1. F₅KORb₂V (I4mm, #107), Na replacing Rb (Na_Rb), substitution level 1/6: PBEsol (remark: doubtful: the cell's symmetry or starting geometry may have kept it from a lower structure) lattice parameter c 8.805 Å, relative change in mean atomic volume 0.115 %
2. rhombohedral potassium niobate (R3m, #160), (112̄0) plane strained biaxially by -2%: r2SCAN lattice parameter c 6.845 Å, density ρ 4.715 g/cm³, mean nearest-neighbour distance 2.062 Å, shortest center-to-vertex distance in the O coordination polyhedron 1.884 Å, distance from O to its farthest first-shell neighbor 2.133 Å, strain along the (112̄0) plane normal 1.452 %; vs experimental value: unstrained KNbO3 (orthorhombic, Amm2): density = 4.621 g/cm³ (single crystal)